Crystal, Space group, Theory, Result
SrBiPO6, P312, PBEsol, cell volume 120.3 Å³; number of atoms in the cell 9
VSCl, Cc, r2SCAN+rVV10, cell volume V 956.2 Å³; number of formula units Z 16
Mn5B3, I4/mcm, MACE-MPA-0 (machine-learned potential), volume of the unit cell (32 atoms) 278.2 Å³; volume per atom 8.693 Å³
Ba3Fe2O6, Imm2, r2SCAN+U, unit-cell volume (22 atoms) 344.3 Å³
NaLu6Pt7, R-3, MS2, "cell volume (hexagonal axes, 42 atoms) 807.2 Å³; volume per atom 19.22 Å³"
CoPd2, P-3m1, r²SCAN, cell volume 41.61 Å³; number of formula units Z 1
Ba2LuNbO6, Fm-3m, PW91, volume of the unit cell 591.9 Å³; number of atoms in the cell 40
SrZn2Au2Al2, R-3m, PBEsol, "conventional cell volume (hexagonal axes, 21 atoms) 422.7 Å³; volume per atom 20.13 Å³"
B4 magnesium selenide, -, PBEsol, unit-cell volume 104.6 Å³; number of atoms in the cell 4
WO3, P4/nmm, LDA, cell volume 108.8 Å³; number of formula units Z 2
CoNiCu6, P4/mmm, PET-OMat-S (machine-learned potential), unit cell volume 92.45 Å³; number of atoms in the cell 8
Nb3W5, P4/mmm, r²SCAN, volume of the unit cell 132.8 Å³; number of atoms in the cell 8